At the r2SCAN, on the structure from HSE06 level, MoAs2Te2 (P3m1) shows an ε_∞ (r2SCAN) of 10.88.